First-principles data

r2SCAN+rVV10 gives CsRbAuAs (P21/m) an electrons per atom (filled shells, As 4s) of 1.8, a band centre from the valence band top (filled shells, As 4s) of -10.03 eV, an electrons per atom (filled shells, As 4p) of 4.4 and a band centre from the valence band top (filled shells, As 4p) of -1.66 eV.
WC predicts that SrAg<sub>2</sub>SiTe<sub>4</sub> (#23) has a volume of 29.6 Å³ per atom.
r2SCAN gives BeNiCr<sub>2</sub>O<sub>5</sub> (#55) a largest atomic moment of 2.42 μB, a magnetisation of 0.00 T and a lead of parallel spins over the best other order of -16 meV per magnetic atom.
r2SCAN predicts that a slab model of the (001) surface of Pd<sub>2</sub>Au<sub>5</sub>Ag<sub>2</sub> (thickness ≈ 8 Å, indices referred to the ordered cell) has a work function of 4.78 eV.
r2SCAN+rVV10 predicts that K5AgO2Se (P4/mmm) has a mean Bader basin volume (K) of 22.0 Å³, a mean Bader basin volume (Ag) of 38.6 Å³, a mean Bader basin volume (O) of 17.1 Å³ and a mean Bader basin volume (Se) of 50.9 Å³.
r2SCAN gives SrLa<sub>3</sub>O<sub>4</sub>Se<sub>3</sub> (#38) a permittivity at 633 nm (ε1) of 0.25 and a permittivity at 633 nm (ε2) of 2.4.
HISS gives In<sub>2</sub>BiSbS<sub>4</sub> (#10) a calculated band gap of 0.26 eV.
r2SCAN predicts that sodalite-type ZnO has a bulk over shear modulus of 4.44, a longitudinal sound speed of 5.78 km/s, a transverse sound speed of 2.41 km/s, a mean sound speed of 2.72 km/s, a Debye temperature of 333 K and a minimum lattice thermal conductivity of 0.99 W/(m K). Experimentally, ZnO (P63mc) has a longitudinal speed of sound of 6.33 km/s. Experimentally, ZnO (wurtzite, P63mc) has a transverse speed of sound of 2.833 km/s (single crystal, 293 K, Hill average from single-crystal constants, ultrasonic pulse) and a Debye temperature of 416 K (calorimetric, low-temperature limit).
r2SCAN predicts that AlSF (#156) has a volume of 19.5 Å³ per atom.
PBEsol gives TiSn<sub>2</sub>O<sub>6</sub> (#163) a volume of 11.4 Å³ per atom.
r2SCAN gives W2RhIr2B5 (Imm2) an interband ε2 (3 eV) of 19 and an interband ε2 (5 eV) of 12.
phonons alone in r2SCAN, at 300 K gives YPd2Sn (Fm-3m) a mean free path of electrons at 300 K in r2SCAN of 2.2 nm.
r2SCAN gives KMoO<sub>2</sub>(PO<sub>4</sub>) (#70) an energy above hull of 0.0 meV/atom, a cohesive energy of 5.31 eV/atom and a density of 3.26 g/cm³.
HSE06 predicts that BaAgAuGeSe<sub>4</sub> (#5) has an electronic permittivity of 6.83, a refractive index of 2.61, a birefringence of 0.271, a reflectance below the gap of 0.199 and an electronic polarisability of 34.0 Å³ per formula unit.
r2SCAN gives Y<sub>2</sub>SiO<sub>4</sub>S (#57) a rms displacement at 298 K (O, a) of 0.075 Å, a rms displacement at 298 K (O, b) of 0.076 Å, a rms displacement at 298 K (O, c) of 0.077 Å, a rms displacement at 298 K (S, a) of 0.093 Å, a rms displacement at 298 K (S, b) of 0.103 Å and a rms displacement at 298 K (S, c) of 0.079 Å.
r2SCAN gives TiAuIn<sub>2</sub> (#123) (remark: metallic, and in good metals electrons carry most of the heat) an electronic thermal conductivity by Wiedemann Franz at 300 K of 31 W/(m K), a bulk over shear modulus of 2.32, a longitudinal sound speed of 3.86 km/s, a transverse sound speed of 2.02 km/s, a mean sound speed of 2.26 km/s, a Debye temperature of 251 K and a minimum lattice thermal conductivity of 0.61 W/(m K).
r2SCAN+rVV10 gives NaAuI<sub>6</sub> (#2) a nearest neighbours (Au–I) of 2.67 Å, a nearest neighbours (I–I) of 2.77 Å and a nearest neighbours (Na–I) of 3.18 Å.
r2SCAN+rVV10 gives Y3Ag3HfSe8 (R-3m) an energy above hull of 50 meV/atom, a cohesive energy of 4.79 eV/atom, a density of 6.24 g/cm³ and a formation energy with spin-orbit coupling of -1.401 eV/atom.
r2SCAN+U gives Sr<sub>2</sub>FeHfO<sub>6</sub> (#12) a sizes of spin moments (with spin-orbit coupling, Fe) of 3.47 μB.
r2SCAN+U predicts that ZnFeSnO<sub>4</sub> (#74) (remark: without LO-TO splitting) has a top optical phonon of 631 cm⁻¹.
r2SCAN with HSE06 band edges gives N on O's site in Y2ZnO4 (C2/m) (site 4i at 0.25 0 0.37, in the growth that favours it most) a formation energy with Fermi level at valence band top (charge 0) of 2.75 eV and a formation energy with Fermi level at valence band top (charge -1) of 4.48 eV.
BEEF-vdW predicts that 2H-TaS<sub>2</sub> has a lowest optical phonon at the zone centre (negative if imaginary) of 14.50 cm⁻¹.
r2SCAN predicts that MgNiSi (I4/mmm) has a field gradient Vzz (Mg) of -0.90 ×10²¹ V/m², a field gradient's asymmetry (Mg) of 0.00, a quadrupole coupling size (Mg) of 4.32 MHz, a highest NQR line (Mg) of 1.30 MHz, a field gradient Vzz (Ni) of -1.81 ×10²¹ V/m² and a field gradient's asymmetry (Ni) of 0.27.
r2SCAN gives CdIrAsO<sub>6</sub> (#163) a field gradient Vzz (Cd) of -2.89 ×10²¹ V/m², a field gradient's asymmetry (Cd) of 0.00, a field gradient Vzz (As) of 3.13 ×10²¹ V/m², a field gradient's asymmetry (As) of 0.00, a quadrupole coupling size (As) of 23.5 MHz and a highest NQR line (As) of 11.8 MHz.
r2SCAN gives CoPt<sub>2</sub>Al (#123) a largest spin moment on one atom of 1.993 μB.
HSE06 gives RaHf(AsO4)2 (C2/m) a calculated least direct gap of 6.07 eV, a calculated band gap with spin-orbit coupling of 6.04 eV and a calculated least direct gap with spin-orbit coupling of 6.07 eV.
r2SCAN+rVV10 predicts that CoSbTe<sub>3</sub> (#62) has a plasma frequency of 0.30 eV, a rms Fermi velocity of 1.96 ×10⁵ m/s, a lowest plasma frequency of 0.28 eV and a highest plasma frequency of 0.31 eV.
PBEsol gives YMnPtP<sub>2</sub> (#119) a density of 8.955 g/cm³, a mean distance to the nearest neighbour of 2.457 Å, a lattice constant a of 3.912 Å, a lattice constant c of 9.713 Å and a mean distance from the Pt site to its 4 nearest neighbours of 2.334 Å.
r2SCAN predicts that CaNiGeSi (Cmcm) has a shear modulus of 51.7 GPa, a Young's modulus of 131 GPa, a Poisson ratio of 0.27, a density of 4.80 g/cm³, a hydrostatic bulk modulus of 92.5 GPa and a universal anisotropy index of 0.31.
r2SCAN+rVV10 predicts that the (110) surface plane of MgIr<sub>4</sub> (#87) (4.3 Å thick layer) has a density of states within about 0.2 eV of the Fermi level of 0.922 states/eV per atom.
PET-OMATPES (a learned potential that was trained on r2SCAN), at its own relaxed structure and not DFT's predicts that MnPd (#221) (remark: in space group P4/mmm) has an energy of formation of -0.54 eV per atom.
r2SCAN+U predicts that MgMn<sub>2</sub>O<sub>4</sub> (#74) has a mean Bader basin volume (Mg) of 4.5 Å³, a mean Bader basin volume (Mn) of 9.2 Å³ and a mean Bader basin volume (O) of 12.9 Å³.